Crystal	Space group	Method	Remark	Result
P6₃/mmc erbium(101̄1) deposited on Pm3̄m KHgF₃(110)	-	r2SCAN+rVV10 with HSE06 band edges	this method failed a lab check: a barrier's change between two metals on one substrate; 4f levels left out	p-type Schottky barrier 1.93 eV
Sn₂PtSr₃	Pnma	r²SCAN	-	average volume per atom 33 A^3/atom